Calculated properties

Compound; Space group; Functional; Result
Pb2SiO4; P21; PBE; conventional cell volume (14 atoms) 286.4 Å³
ordered In₀.₂₅Al₀.₇₅N; Amm2; PBEsol; volume of the conventional unit cell (16 atoms) 186.2 Å³
intermetallic Y₂In₃Pb₃; Pmmm; r²SCAN; "unit cell volume 213.6 Å³; number of formula units Z 1"
Ni₆P (nickel phosphide); Cmcm; PBE; cell volume V (28 atoms) 307.7 Å³
intermetallic La₂Ni₄ZnAl₃; P4̄m2; MACE-MPA-0 (machine-learned potential); volume of the unit cell (Z = 1) 177.8 Å³
Ta₂TeSe₂S; P3m1; rev-vdW-DF2; "cell volume V 135.9 Å³; number of formula units Z 1"
Cd2Zn3Te2O3; P1; HSE06; "unit cell volume 188.6 Å³; number of formula units Z 1"
Rb3NiO2(CO3); P-1; r2SCAN+U; "unit cell volume 374.4 Å³; number of atoms in the cell 20; volume per atom 18.72 Å³"
SrO; P4/nmm; optB88-vdW; "cell volume V (Z = 2) 67.04 Å³; volume per atom 16.76 Å³"
GaP (gallium phosphide); -; r2SCAN+rVV10; "volume of the conventional unit cell 160.9 Å³; number of atoms in the cell 8"
MgNbCo4Ga2; P4/mmm; PBEsol; "cell volume (Z = 1) 99.39 Å³; volume per atom 12.42 Å³"
ScTaO₄ (scandium tantalum oxide); P4̄m2; r²SCAN; unit cell volume (6 atoms) 63.07 Å³